First-principles data

Compound, Symmetry, System, Method, Remark, Result
zinc iron chromium oxide Zn2Fe3CrO8, "R-3m, rhombohedral", -, r2SCAN+U and HSE06, -, static dielectric constant ε0 13.4
intermetallic ScHfCo2, "P4/mmm, tetragonal", -, r2SCAN, -, DOS(EF) (with SOC) 0.37 per eV per atom; E_coh (SOC) 5.21 eV/atom
yttrium zirconium indium nitride Y2ZrInN, "P4/mmm, tetragonal", -, r2SCAN, -, absorption cross section per unit volume of a small sphere in water from 400 to 700 nm 15 μm²/μm³; absorption cross section per unit volume of a small sphere in water from 700 to 1350 nm 4.4 μm²/μm³
C18H12N4, "P-1, triclinic", under 1 GPa pressure, HSE06+D3(BJ), doubtful, directionally averaged hole effective mass (harmonic mean) 0.627 m_0
calcium monosilicide, "Cmcm, orthorhombic", -, r2SCAN, -, bare Drude plasma energy 2.57 eV; lowest principal unscreened plasma frequency 1.48 eV; lowest plasmon energy 13.86 eV; absorptance averaged over the solar spectrum in the opaque limit 61 %; T_lum (film thickness 10 nm) 34 %; width of the hyperbolic region 0.00 eV
orthorhombic zinc silicon nitride, "Pna2_1, orthorhombic", -, GW (G0W0@r2SCAN), -, calculated smallest direct gap 5.55 eV; quasiparticle weight at the valence band maximum 0.80; quasi-particle pole strength at the conduction band bottom 0.83; calculated energy gap including spin-orbit interaction 5.23 eV; calculated spin-orbit-corrected direct band-gap energy 5.55 eV
"a-HfO2-La2O3-Al2O3-ZrO2 (20.1 mol% La2O3, 15.6 mol% ZrO2 and 9.7 mol% Al2O3, balance HfO2)", -, -, r2SCAN+rVV10, a learned potential made the glass, average Born dynamical charge of aluminum 2.88 e; average Born dynamical charge of hafnium 4.83 e; average Born dynamical charge of lanthanum 4.18 e; average Born dynamical charge of oxygen -2.47 e; average Born dynamical charge of zirconium 4.97 e
barium cobalt oxide BaCoO2, "P3_121, trigonal", -, r2SCAN+U, -, electron DOS effective mass 0.61 m_0; effective density of states in the conduction band at 300 K 1.2e+19 cm^-3; ΔE to next CB (same spin) 0.45 eV; mh* 6.2 m_0; valence-band density-of-states effective mass 4.7 m_0; valence band effective density of states Nv at 300 K 2.5e+20 cm^-3
intermetallic NbFe4Sn, "F-43m, cubic", -, r2SCAN, -, principal EFG component Vzz at the Nb site 0.00 ×10²¹ V/m²; principal EFG component Vzz at the Fe site -10.6 ×10²¹ V/m²; EFG asymmetry parameter η at the Fe site 0.00; principal EFG component Vzz at the Sn site 0.00 ×10²¹ V/m²
intermetallic Nb4Cu3, "P6/mmm, hexagonal", -, PBEsol, -, elastic modulus C33 375.9 GPa; elastic modulus C44 71.19 GPa; ν_VRH 0.324; polycrystalline longitudinal sound velocity 5.661 km s⁻¹; transverse elastic wave velocity in the polycrystal 2.888 km s⁻¹; Debye temperature from elastic constants 391.8 K
BiInS2, R-3m, -, r2SCAN with spin–orbit coupling, "The undoped crystal's own electrons and holes change the coefficient by 10 μV/K or more up to 10²¹ per cm³ at 300 K, up to 10²¹ at 600 K and up to 10²¹ at 900 K, and the second set's often at heavier doping and lower temperature too. Those values, of which some even have their sign reversed, hang on the overlap, and on giving electrons and holes the same relaxation time. r2SCAN can close a real gap. HSE06 gives these bands no gap", intrinsic thermopower at 300 K with a scattering rate proportional to the density of states 0 μV K⁻¹; intrinsic thermopower at 900 K with a scattering rate proportional to the density of states 1 μV K⁻¹
intermetallic Rh3NiGa2, "P-3m1, trigonal", -2% uniaxial deformation along [1-100], PBEsol+DMFT, -, highest long-lived on-site d-electron moment in the paramagnetic (PM) phase 0.572 μ_B; largest instantaneous d-electron local moment 1.189 μ_B; effective mass enhancement 1.827
rubidium mercury chromium bromide Rb2Hg2CrBr4, "I4/mmm, tetragonal", -, r2SCAN+rVV10 shifted to the HSE06 gap, -, calculated absorption threshold measured from the band-gap energy 0.16 eV; energy at which direct absorption first reaches 10 per micrometre 2.14 eV; η_max of an ideal 0.5 μm thick solar cell (direct transitions only) 18.7 %
Bi2(SeO3)2(SeO4), "C2/c, monoclinic", "neutral V(O), 8f position, fractional coordinates 0.09, 0.01, 0.3, oxygen-rich environment", r2SCAN, -, formation energy before relaxation 1.70 eV; change in total magnetization 0.0 μ_B
K2Li2SeTe, P4mm, -2.4% uniaxial strain along [110], PET-OMat-S (machine-learned potential), -, lowest Γ-point phonon frequency excluding acoustic modes (imaginary reported as negative) 77.05 1/cm
Ga0.6Al0.4O1.5/monolayer MoTe2 insulator-semiconductor interface, -, -, dielectric-dependent PBE0, a learned potential made the glass; this method failed its lab check, calculated electronic band gap of the insulating layer 5.384 eV
CaZrTeO6, "P312, trigonal", -, r2SCAN, -, ratio of bulk modulus to shear modulus 2.07; longitudinal elastic wave velocity (vl) 5.96 km s⁻¹; transverse sound velocity 3.23 km s⁻¹; average acoustic velocity 3.61 km s⁻¹; Debye temperature θD 449 K; lower limit of lattice thermal conductivity 1.2 W/m·K
Zn3CdO2S2, "C2, monoclinic", +3% equibiaxial strain in (001), PBEsol, doubtful, mean high-frequency relative permittivity 6.466; mean long-wavelength refractive index 2.543
TlGd(PO4)2, "I-4m2, tetragonal", -, r2SCAN, -, valence band effective density of states Nv at 300 K 2.2e+20 cm^-3; ΔE to next VB (same spin) 0.05 eV; energy distance to the opposite-spin VBM 0.01 eV
Ba2CrO4, P21/c, "(011) surface, ending in O over O and Ba, from the bulk band edges", r2SCAN+U, -, surface IP 3.04 eV
potassium hafnium sulfide K2Hf2S5, "C2/c, monoclinic", -, r2SCAN+rVV10, -, conduction-band effective mass along b 1.0 m_0; electron m* at 7° relative to [10−1] 1.3 m_0; conduction-band effective mass along the [101] axis 2.8 m_0
NaSiAsTe, "Pca2_1, orthorhombic", -, r2SCAN, -, theoretical density 3.82 g cm⁻³; formation energy with respect to competing phases 41 meV per atom; cohesive energy 3.21 eV/atom
HgCd4SeTe4, "R3m, rhombohedral", +1.5% equibiaxial strain in (0001), r2SCAN, -, lowest Γ-point phonon frequency excluding acoustic modes (imaginary reported as negative) 18.18 1/cm
intermetallic Pt2SnBi, "Pmmn, orthorhombic", -, r2SCAN, -, platinum 5d density of states at the Fermi energy per eV per platinum atom 0.30; tin 5s density of states at the Fermi energy per eV per tin atom 0.11; tin 5p density of states at the Fermi energy per eV per tin atom 0.31; bismuth 6s density of states at the Fermi energy per eV per bismuth atom 0.048; bismuth 6p density of states at the Fermi energy per eV per bismuth atom 0.46
amorphous Fe65B28Ti7 alloy, -, -, r2SCAN, a learned potential made the glass, density (d) 6.948 g cm⁻³; formation energy per atom -0.078 eV/atom
kesterite copper magnesium tin selenide, -, -, HSE06 with spin–orbit coupling, -, "intrinsic charge-carrier density (ni, 600 K) 2.6e+15 cm^-3; intrinsic charge-carrier density (ni, 900 K) 1.2e+17 cm^-3"
"AlGaN (Al content 68.75%)/AlGaN (Al content 56.25%) interface, coherently strained to (0001)-oriented AlN", -, -, HSE06 with spin–orbit coupling, this method failed a lab check: barrier for holes, valence band step from Al0.5625Ga0.4375N to Al0.6875Ga0.3125N -0.069 eV
GdSc(BO3)2, R-3, -, r2SCAN, -, magnetization M 0.70 Bohr magnetons per atom
Ba3TeS2, Immm, -, r2SCAN+rVV10, -, CBM effective mass 0.45 m_0
magnesium thallium cadmium fluoride MgTl2CdF6, "P4/mmm, tetragonal", -, GAM, -, volume 16.6 Å³/atom
barium calcium fluoride Ba4CaF10, "I4/m, tetragonal", -, r2SCAN, -, mean onsite force constant of the barium atoms 123 N/m; mean onsite force constant of the calcium atoms 90 N/m; mean onsite force constant of the fluorine atoms 61 N/m
Pd5B2 contact to CdTe(001), -, -, r2SCAN with HSE06 band edges, this method failed its lab check, Schottky barrier height for electrons 0.51 eV; Schottky barrier height for holes 0.73 eV